compound	case	method	remark	result
interface between TiN and InGaP₂(001)	-	r²SCAN with HSE06 band edges	this method failed a lab check: a barrier's change between two contacts on one III–V crystal; this method failed a lab check: a barrier's change between two nitrides or other such compounds on Si or Ge	n-SBH 0.96 eV
Sr(111)/ThO₂(111) stack	-	r²SCAN+rVV10 with HSE06 band edges	-	n-SBH 1.02 eV
GaN with an a-Hf₀.₇B₀.₃O₁.₅₉N₀.₁₈ overlayer	-	r²SCAN with hybrid band edges	a learned potential made the glass; this method failed a lab check: barrier for electrons	electron tunneling barrier 1.985 eV
interface between IrGa and Si(111)	-	r²SCAN with HSE06 band edges	this method failed its lab check	n-SBH 0.70 eV; p-SBH 0.42 eV
interface between Mo and CdSe(0001)	-	r²SCAN with HSE06 band edges	this method failed a lab check: a barrier's change between two contacts on one III–V crystal; this method failed a lab check: a barrier's change between two nitrides or other such compounds on Si or Ge	n-SBH -0.56 eV; p-SBH 1.97 eV
monolayer GaSe supported on W(110)	-	r²SCAN+rVV10 with HSE06 band edges	the sheet didn't stay whole; this method failed a lab check: a barrier's change between two contacts, against spectra	n-SBH 1.325 eV; p-SBH 1.663 eV
TiB₂(0001) on an AlGaN₂(010) [wurtzite (10-10)] substrate	-	r²SCAN+rVV10 with HSE06 band edges	this method failed a lab check: a barrier's change between two metals on one substrate	n-SBH 1.77 eV; p-SBH 2.62 eV
MnPt(001) on an orthorhombic perovskite BaTiO₃(100) substrate	-	r²SCAN+rVV10 with HSE06 band edges	this method failed a lab check: a barrier's change between two metals on one substrate	n-SBH 0.35 eV; p-SBH 3.17 eV
Ge(111)/NiGe(101) heterointerface with N atoms occupying Ge sites	areal density 1.79 × 10¹⁴ cm⁻²	r2SCAN	another sort of site lies lower; the Fermi level reaches a band edge; an idealized interface; this method failed its lab check	n-type Schottky barrier height 0.34 eV; hole barrier height 0.02 eV
interface between ReSi and Si(111), with Al segregation	-	r²SCAN with HSE06 band edges	this method failed its lab check	n-SBH 0.27 eV; p-SBH 0.84 eV
S occupying the Si site at the junction of C49 TiSi₂(021) with Si(110)	areal density 1.19 × 10¹⁴ cm⁻²	r2SCAN	another sort of site lies lower; an idealized interface; this method failed its lab check	n-type Schottky barrier height 0.40 eV; hole barrier height 0.38 eV
4H-SiC with an a-Si₀.₉Ge₀.₁O₂ overlayer	-	r²SCAN with hybrid band edges	a learned potential made the glass; this method failed a lab check: barrier for electrons	electron tunneling barrier 2.617 eV
Cr(110)/bixbyite-structured In₂O₃(110) stack	-	r²SCAN+rVV10 with HSE06 band edges	-	n-SBH -0.601 eV
YRh2 on GaAs(001)	-	r²SCAN with HSE06 band edges	this method failed its lab check	n-SBH 0.36 eV; p-SBH 0.87 eV
SrPd₂(111) on a ZnGeO₃(0001) substrate	-	r²SCAN+rVV10 with HSE06 band edges	this method failed a lab check: a barrier's change between two metals on one substrate	n-SBH 0.12 eV; p-SBH 4.34 eV
NbGe2 on ZnO(10-10)	-	r²SCAN with HSE06 band edges	this method failed its lab check	n-SBH -0.02 eV; p-SBH 2.51 eV